DFT results

## Hf4B4BiS (space group P-6m2, hexagonal)
r²SCAN results
volume: 13.9 Å³ per atom

## AlCu2Mo (space group Cmmm, orthorhombic)
MACE-MPA-0 (machine-learned potential) results
volume: 13.3 Å³ per atom